Calculated properties

| compound | case | functional | remark | result |
|---|---|---|---|---|
| non-crystalline O0.6667Zr0.1667Si0.1667 | N in an interstitial position (N_{i}), averaged over sites | hybrid DFT (HSE06) | this method failed its lab check; a learned potential made the glass | effective correlation energy U (charge 0) 0.46 eV; effective correlation energy U (charge -1) 1.05 eV; effective correlation energy U (charge -2) -0.86 eV |
| non-crystalline O0.6667Hf0.1667Si0.1667 | F substituting for O (FO), averaged over sites | hybrid DFT (HSE06) | this method failed its lab check; a learned potential made the glass | effective correlation energy U (charge 0) -0.60 eV |